vdW-DF2 run on CrIrSe (Cmcm) finished: unit cell volume (12 atoms) = 240.9 Å³
DFT-PBEsol run on Hf3Si3N8 (R3) finished: unit cell volume (hexagonal axes, 42 atoms) = 482.8 Å³, volume per atom = 11.50 Å³
DFT-PBE run on K2NaCl3 (I4/mmm) finished: unit cell volume (12 atoms) = 355.2 Å³, volume per atom = 29.60 Å³
DFT-r2SCAN run on Sr2Zn3CdGe2Si2 (C2) finished: unit cell volume = 410.0 Å³, number of formula units Z = 2
DFT-PBE run on NiHfN (P4/nmm) finished: unit cell volume = 70.74 Å³, number of formula units Z = 2, volume per atom = 11.79 Å³
DFT-r2SCAN run on Ba2AuGa4Al3 (P-4m2) finished: unit cell volume = 226.8 Å³, number of formula units Z = 1, volume per atom = 22.68 Å³
DFT-r2SCAN run on ordered Ba0.5Ca0.5La (P4mm) finished: unit cell volume (4 atoms) = 179.6 Å³
PBE+D3(BJ) run on HfSSe (P2/m) finished: unit cell volume = 137.6 Å³, number of atoms in the cell = 6